Formula, Symmetry, Theory, Result
double perovskite Ca3WO6, -, r2SCAN meta-GGA, volume of the conventional unit cell (Z = 2) 256.8 Å³
tetragonal La3Cu2, "I4/mmm, no. 139", r2SCAN meta-GGA, volume of the conventional unit cell 269.7 Å³; number of atoms in the cell 10
orthorhombic BaTi2O5, "Pnma, no. 62", PET-MAD-S 1.6 (machine-learned potential), unit cell volume 440.6 Å³; number of atoms in the cell 32; volume per atom 13.77 Å³
monoclinic Ba2Sn2N3F3, "Cm, no. 8", PET-MAD-S 1.6 (machine-learned potential), volume of the unit cell 331.4 Å³; number of formula units Z 2
tetragonal Sc2RuPd, "P4/mmm, no. 123", DFT (PBEsol), conventional cell volume (Z = 1) 66.30 Å³
WO2F, P3121, r2SCAN meta-GGA, unit-cell volume 172.9 Å³; number of atoms in the cell 12; volume per atom 14.41 Å³
Al3B2P5, Imm2, PET-OMat-S (machine-learned potential), conventional cell volume (Z = 2) 336.4 Å³
elpasolite Cs2NaLuF6, -, r2SCAN+rVV10, volume of the conventional unit cell 702.8 Å³; number of atoms in the cell 40
NpBi2, Cmce, r2SCAN meta-GGA, volume of the unit cell (Z = 8) 751.5 Å³
monoclinic HfCoNi2Si4, "Pm, no. 6", MACE-MPA-0 (machine-learned potential), volume of the conventional unit cell (8 atoms) 105.6 Å³
monoclinic ScAgS2, "C2, no. 5", DFT (PBEsol), cell volume V 150.9 Å³; number of formula units Z 2
rhombohedral Pb2CGe, "R3m, no. 160", PET-OMAD-S (machine-learned potential), cell volume V (hexagonal axes) 295.0 Å³; number of atoms in the cell 12
rhombohedral Sn4As3, "R-3m, no. 166", MACE-MPA-0 (machine-learned potential), "unit cell volume (hexagonal axes, 21 atoms) 538.3 Å³; volume per atom 25.63 Å³"
tetragonal Mg5S4Se, "I-4m2, no. 119", PET-OMat-S (machine-learned potential), unit cell volume 476.6 Å³; number of atoms in the cell 20
In2Ga2N3Sb, Amm2, r2SCAN+SOC, unit cell volume (Z = 2) 279.4 Å³
La3Hf4N4, P-3m1, r2SCAN meta-GGA, volume of the unit cell (11 atoms) 193.5 Å³
trigonal CaAg2Se2, "P-3m1, no. 164", r2SCAN meta-GGA, conventional cell volume (Z = 1) 115.8 Å³
monoclinic Zr6C3N2, "C2/m, no. 12", MACE-MPA-0 (machine-learned potential), volume of the conventional unit cell (Z = 2) 306.3 Å³
triclinic KRu3O6, "P-1, no. 2", r2SCAN meta-GGA, cell volume V 289.0 Å³; number of formula units Z 2
MnMo17S36, Amm2, r2SCAN+rVV10, conventional cell volume (Z = 2) 1946 Å³
double perovskite Ca2MgWO6, -, r2SCAN meta-GGA, volume of the conventional unit cell (20 atoms) 231.2 Å³
monoclinic UOI, "C2/m, no. 12", r2SCAN+rVV10, conventional cell volume 667.9 Å³; number of atoms in the cell 24
hexagonal CuFeRh2O5, "P-6m2, no. 187", HSE06 hybrid DFT, cell volume V 100.7 Å³; number of atoms in the cell 9
monoclinic Mo2SSe3, "P2/m, no. 10", PET-MAD-S 1.6+D3(BJ) (machine-learned potential), volume of the conventional unit cell 240.2 Å³; number of atoms in the cell 12; volume per atom 20.02 Å³
orthorhombic V2Mn3, "Fmmm, no. 69", HSE06 hybrid DFT, unit cell volume 226.2 Å³; number of formula units Z 4
monoclinic CaMgSi2N4, "Pc, no. 7", r2SCAN+rVV10, unit cell volume 183.8 Å³; number of formula units Z 2
tetragonal Au4Zn4Ge, "I4/mmm, no. 139", HSE06 hybrid DFT, unit cell volume 295.8 Å³; number of atoms in the cell 18
rhombohedral Ag3TaSSe3, "R3m, no. 160", PET-MAD-S 1.6+D3(BJ) (machine-learned potential), "unit-cell volume (hexagonal axes, 24 atoms) 688.6 Å³"
triclinic Ag3BiS3, "P-1, no. 2", r2SCAN+rVV10, unit cell volume (14 atoms) 302.7 Å³
monoclinic LuNpSe4, "P2_1/m, no. 11", r2SCAN+rVV10, cell volume 287.4 Å³; number of formula units Z 2
alpha-Cu2As2O7, -, r2SCAN meta-GGA, cell volume 553.5 Å³; number of atoms in the cell 44; volume per atom 12.58 Å³
tetragonal Mn2VAl3, "P4/mmm, no. 123", DFT (PBEsol), unit cell volume 79.31 Å³; number of formula units Z 1